Computed values

SnBi2Te4 (space group R-3m) was studied in GFN1-xTB (tight binding), where its volume equals 28.9 A^3/atom.
YRhSi (space group Pnma) was studied in DFT (r2SCAN), where its volume equals 18.0 A^3/atom.
Within DFT (r2SCAN), Ti3Sn8 (space group Pmmm) is found to have a volume of 23.6 A^3/atom.
SrLa₂Fe₆Si₆ (space group I4/mmm) was studied in DFT (r2SCAN), where its volume equals 17.3 A^3/atom.
Within DFT (r2SCAN), TaCo2Cu (space group P4/mmm) is found to have a volume of 12.0 A^3/atom.
MgCu₂SiS₂Se₂ (space group Fmm2) was studied in SevenNet-0 (machine-learned potential), where its volume equals 20.6 A^3/atom.
Within r²SCAN+rVV10, elpasolite Cs₂NaTbBr₆ is found to have a volume of 35.4 A^3/atom.
Sr₂CeSnO₆ (space group P2₁/c) was studied in DFT (r2SCAN), where its volume equals 14.7 A^3/atom.